Simulation summary

- Pd2BiTe (P-6m2), (10-10) face: learned potential, on a structure that it relaxed and DFT didn't CO adsorption energy from a machine learning potential (structure relaxed with that potential, not DFT) -0.79 eV